Simulation summary

Sn on Ti's site in amorphous TiO2 (mean over sites) was studied in r2SCAN (remark: the same calculation in HSE06 failed its lab check; a learned potential made the glass), where its transition level ε(0/+) measured from the VBM equals 0.32 eV, its acceptor ionization energy (-/0) equals 2.92 eV and its transition level ε(2-/-) measured from the VBM equals 3.12 eV.
Ge on Al's site next to Zr on Al's site in α-Al2O3 (space group R-3c) was studied in PBE0 (remark: some electrons of Ge_Al–Zr_Al(-3) may be the host's own; some electrons of Ge_Al–Zr_Al(-4) may be the host's own; Ge_Al–Zr_Al(-4) may not be converged; the host may rearrange around Ge_Al–Zr_Al(-4)), where its transition level ε(4-/3-) measured from the VBM equals 8.42 eV.
An O-site vacancy in La1 O8 Rb1 W2 (space group C2/m) (4i position, fractional coordinates 0.49, 0, 0.65) was studied in DD-RSH-CAM (remark: further charges may be stable), where its transition level ε(+/2+) measured from the VBM equals 4.04 eV, its transition level ε(+/2+) measured down from the CBM equals 2.66 eV, its transition level ε(0/+) measured from the VBM equals 4.41 eV, its donor ionization energy (0/+) equals 2.29 eV, its transition level ε(2-/0) measured from the VBM equals 5.71 eV and its transition level ε(2-/0) measured down from the CBM equals 0.99 eV.
H at an interstitial site in As1 Hg1 In1 Se1 (space group R3m) was studied in HSE06, where its transition level ε(0/+) measured from the VBM equals 0.20 eV and its donor ionization energy (0/+) equals 0.00 eV.
Within r2SCAN with HSE06 band edges, an In-site vacancy in corundum-type In$_2$S$_3$ is found to have a transition level ε(2+/3+) measured from the VBM of 0.67 eV, a transition level ε(2+/3+) measured down from the CBM of 0.73 eV, a transition level ε(+/2+) measured from the VBM of 0.74 eV, a transition level ε(+/2+) measured down from the CBM of 0.65 eV, a transition level ε(-/+) measured from the VBM of 1.28 eV and a transition level ε(-/+) measured down from the CBM of 0.11 eV.
Within HSE06, H at an interstitial site in Cu1 S2 Sc1 (space group P3m1) is found to have a transition level ε(-/+) measured from the VBM of 1.13 eV and a transition level ε(-/+) measured down from the CBM of 0.76 eV.
Sr incorporated on the Rb sublattice in Pd3 Rb2 Se4 (space group Fddd) was studied in HSE06 (remark: further charges may be stable), where its transition level ε(0/+) measured from the VBM equals 1.52 eV and its donor ionization energy (0/+) equals 0.11 eV.
C incorporated on the P sublattice in Ba1 P3 (space group C2/m) (4i position, fractional coordinates 0.41, 0, 0.02) was studied in r2SCAN+rVV10 with HSE06 band edges, where its transition level ε(0/+) measured from the VBM equals 0.27 eV, its donor ionization energy (0/+) equals 0.90 eV, its acceptor ionization energy (-/0) equals 0.81 eV and its transition level ε(-/0) measured down from the CBM equals 0.36 eV.
Within r2SCAN with HSE06 band edges, Si incorporated on the As sublattice in As1 In1 Li4 O6 (space group C2) (remark: further charges may be stable) is found to have an acceptor ionization energy (-/0) of 1.63 eV and a transition level ε(-/0) measured down from the CBM of 3.27 eV.
Within r2SCAN with HSE06 band edges, Zn incorporated on the In sublattice in corundum-type In$_2$O$_3$ (space group R-3c) is found to have an acceptor ionization energy (-/0) of 1.17 eV and a transition level ε(-/0) measured down from the CBM of 1.57 eV.
As incorporated on the Cr sublattice in scheelite-type SrCrO$_4$ was studied in HSE06, where its acceptor ionization energy (-/0) equals 1.06 eV and its transition level ε(-/0) measured down from the CBM equals 2.79 eV.
Within r2SCAN, Si vacancy in Si2N2O (space group Cmc21) (remark: the host may rearrange around v_Si(-2); v_Si(-3) may not be converged; v_Si can rearrange into a lower defect) is found to have a transition level ε(3-/2-) measured from the VBM of 2.80 eV.
Within r2SCAN with HSE06 band edges, a Zr-on-Ge antisite defect in Ge2 K2 O7 Zr1 (space group C2/c) is found to have a transition level ε(0/+) measured from the VBM of 1.33 eV, a donor ionization energy (0/+) of 4.61 eV, a transition level ε(2-/0) measured from the VBM of 4.81 eV and a transition level ε(2-/0) measured down from the CBM of 1.13 eV.
Within DD-RSH-CAM, Nb incorporated on the Hf sublattice in ordered Hf$_{0.75}$Zr$_{0.25}$S$_2$ (space group R-3m) is found to have a transition level ε(0/+) measured from the VBM of 1.13 eV, a donor ionization energy (0/+) of 0.81 eV, an acceptor ionization energy (-/0) of 1.65 eV and a transition level ε(-/0) measured down from the CBM of 0.30 eV.
Within HSE06, O vacancy in Cu2WO4 (space group P-1) (site 2i at 0.49 0.45 0.66) (remark: further charges may be stable) is found to have a transition level ε(0/+) measured from the VBM of 1.03 eV and a donor ionization energy (0/+) of 1.31 eV.
Within r2SCAN with HSE06 band edges, Ni incorporated on the Ta sublattice in double perovskite Sr$_2$YTaO$_6$ (remark: further charges may be stable) is found to have an acceptor ionization energy (-/0) of 1.17 eV, a transition level ε(-/0) measured down from the CBM of 4.30 eV, a transition level ε(2-/-) measured from the VBM of 2.96 eV and a transition level ε(2-/-) measured down from the CBM of 2.52 eV.
A Ta self-interstitial in anosovite-type Ta$_3$N$_5$ was studied in r2SCAN with HSE06 band edges (remark: further charges may be stable), where its transition level ε(4+/5+) measured from the VBM equals 1.56 eV, its transition level ε(4+/5+) measured down from the CBM equals 0.68 eV, its transition level ε(3+/4+) measured from the VBM equals 1.82 eV, its transition level ε(3+/4+) measured down from the CBM equals 0.41 eV and its transition level ε(+/3+) measured from the VBM equals 1.95 eV.
Within HSE06, Li on Mg's site in Er2MgSe4 (space group Fd-3m) (remark: further charges may be stable; 4f levels left out) is found to have an acceptor ionization energy (-/0) of 0.09 eV and a transition level ε(-/0) measured down from the CBM of 2.10 eV.
Within HSE06, a Ga self-interstitial in Ca5 Ga6 O14 (space group Cmc2$_1$) is found to have a transition level ε(+/3+) measured from the VBM of 3.04 eV and a transition level ε(+/3+) measured down from the CBM of 1.87 eV.